Q: What does r2SCAN meta-GGA give for orthorhombic TiCrB$_{3}$ in Cmcm?
A: The electric field gradient V$_{zz}$ at Ti is 1.35 ×10²¹ V/m², the (V$_{xx}$ − V$_{yy}$)/V$_{zz}$ at the Ti site is 0.86, the magnitude of the Ti quadrupole coupling constant is 8.09 MHz, the Ti NQR frequency ν$_{NQR}$ (highest line) is 1.60 MHz, the electric field gradient V$_{zz}$ at Cr is -2.67 ×10²¹ V/m² and the (V$_{xx}$ − V$_{yy}$)/V$_{zz}$ at the Cr site is 0.43.

Task: estimate the r²SCAN+rVV10 result for tetragonal Ba$_{2}$IrBiN in P4/mmm.
Answer: electric field gradient V$_{zz}$ at Ba 12.4 ×10²¹ V/m², (V$_{xx}$ − V$_{yy}$)/V$_{zz}$ at the Ba site 0.34, magnitude of the Ba quadrupole coupling constant 70.8 MHz, Ba NQR frequency ν$_{NQR}$ (highest line) 36.1 MHz, electric field gradient V$_{zz}$ at Bi 94.0 ×10²¹ V/m² and (V$_{xx}$ − V$_{yy}$)/V$_{zz}$ at the Bi site 0.00

Q: What does r2SCAN meta-GGA give for tetragonal HfZrMnRh in P4mm?
A: The electric field gradient V$_{zz}$ at Hf is 0.25 ×10²¹ V/m², the (V$_{xx}$ − V$_{yy}$)/V$_{zz}$ at the Hf site is 0.00, the magnitude of the Hf quadrupole coupling constant is 20.5 MHz, the Hf NQR frequency ν$_{NQR}$ (highest line) is 4.39 MHz, the electric field gradient V$_{zz}$ at Zr is -0.44 ×10²¹ V/m² and the (V$_{xx}$ − V$_{yy}$)/V$_{zz}$ at the Zr site is 0.00.

Task: estimate the r2SCAN meta-GGA result for orthorhombic HfNbAs$_{2}$Te$_{2}$ in Imm2.
Answer: electric field gradient V$_{zz}$ at Hf 15.1 ×10²¹ V/m², (V$_{xx}$ − V$_{yy}$)/V$_{zz}$ at the Hf site 0.85, magnitude of the Hf quadrupole coupling constant 1229 MHz, Hf NQR frequency ν$_{NQR}$ (highest line) 243 MHz, electric field gradient V$_{zz}$ at Nb -5.95 ×10²¹ V/m² and (V$_{xx}$ − V$_{yy}$)/V$_{zz}$ at the Nb site 0.73